Simulation summary

crystal & space group & case & method & remark & result \\
\hline
Na$_{2}$VCl$_{6}$ & P2$_{1}$/c & - & r2SCAN+U & - & ΔE$_{f}$ -1.61 eV atom⁻¹ \\
La$_{2}$Zr$_{2}$O$_{7}$ & C2/m & point defect La$_{Zr}$, in the growth limit that most favours this defect & r2SCAN with HSE06 band edges & - & defect formation enthalpy with the Fermi energy at midgap 0.68 eV \\
Zr$_{2}$NiAl$_{3}$(01-12) & R-3m & Zr-terminated, with 2 Al beneath and, on the other side, NiAl-terminated, with Zr beneath & r²SCAN & - & mean specific surface energy 2.07 J/m2; half the trace of the mean surface stress tensor (tensile positive) 1.5 N/m \\
ZrRuF$_{8}$ & P4/mmm & - & r2SCAN+rVV10 & - & calculated smallest direct gap 1.47 eV \\
Ni$_{8}$Pt$_{2}$Zn & C2/m & - & r²SCAN & - & Drude plasma energy ħΩ_p 4.48 eV; Fermi-surface rms average of v$_{F}$ 3.19 ×10⁵ m/s; ρλ 11.0 ×10⁻¹⁶ Ω m²; smallest principal plasma frequency 4.22 eV; highest plasma frequency ω$_{p}$ in any direction 4.64 eV; resistivity–mean free path product along the best axis 9.41 ×10⁻¹⁶ Ω m² \\
Li$_{4}$CoFeO$_{6}$ & P1 & - & r2SCAN+U & - & DOS effective mass m$_{d}$* of the conduction band 4.0 m_0; effective density of states for electrons at T = 300 K 2e+20 cm⁻³; energy separation to the next conduction band of the same spin 0.40 eV; hole mass 7.6 m_0; hole DOS mass m$_{dh}$ 9.7 m_0; N$_{v}$ at 300 K 7.6e+20 cm⁻³ \\
ordered Ge$_{0.75}$Si$_{0.25}$ & Pmma & - & GFN1-xTB (tight binding) & - & lowest q = 0 optical phonon frequency ν$_{opt}$ (minus sign if imaginary) 52.82 1/cm \\
Bi2SbS4 & Imma & - & HSE06 & without LO-TO splitting & highest-frequency Γ mode without LO–TO splitting 276 1/cm \\